Computed values

DFT-PBEsol gives Ga4PAs2Bi (Amm2) a cell volume (16 atoms) of 385.6 Å³. DFT-r2SCAN gives Bi6TeO12 (R-3) a cell volume (hexagonal axes) of 892.1 Å³ and a number of formula units Z of 3. DFT-r2SCAN predicts that MgRh2Bi (Fm-3m, cubic) has a cell volume (Z = 4) of 270.6 Å³. PET-OMAD-S (machine-learned potential) gives Tl2Ga2AlN5 (R3m, rhombohedral) a cell volume (hexagonal axes) of 401.1 Å³ and a number of formula units Z of 3. DFT-r2SCAN predicts that Sr5CaZn6 (Cmmm, orthorhombic) has a cell volume of 681.8 Å³ and a number of formula units Z of 2. r²SCAN+D3 predicts that wurtzite-stannite Li2CdGeS4 has a cell volume of 333.4 Å³, a number of formula units Z of 2 and a volume per atom of 20.84 Å³. r²SCAN+rVV10 gives Sc2GeS (R-3m, rhombohedral) a cell volume (hexagonal axes, 12 atoms) of 231.2 Å³. rev-vdW-DF2 gives WSn2S4Se2 (P-6m2, hexagonal) a cell volume of 204.2 Å³, a number of atoms in the cell of 9 and a volume per atom of 22.69 Å³.